Calculations on orthorhombic TiGeSe₄ (Cmc2₁, orthorhombic) with DFT-HSE06 yield a calculated Eg (1L) of 1.40 eV.

With r²SCAN+rVV10, we obtain for triclinic C₁₄H₆Ag₂N₂NiO₁₀ (P-1, triclinic) a calculated Eg (1L) of 2.02 eV and a calculated lowest single-layer direct bandgap of 2.06 eV.

With DFT-HSE06, we obtain for monoclinic Sb₂P₄O₁₃ (C2/c, monoclinic) a calculated Eg (1L) of 6.23 eV.